First-principles data

Task: estimate the DFT-r2SCAN result for CaGa4Al (space group P6/mmm, #191).
Answer: real part of the dielectric function at 633 nm -25 and ε2 at 633 nm 35